DFT results

formula	symmetry	method	result
CsNa₄LiBi₂	P3m1, no. 156	DFT-PBEsol	V/N 34.6 Å^3/atom
Ac2NI3	Pbcn	a fit to the RPA's screening (on r²SCAN's bands)	inverse range of the dielectric screening 1.23 Å⁻¹
CoScF₅	C2/c, no. 15	r²SCAN+U	maximum integrated spin magnetization within an atomic sphere 2.60 μ_B
RbK3I4Br2Cl2	P1	DFT-PBEsol	average high-frequency dielectric constant 3.509; directionally averaged long-wavelength refractive index 1.873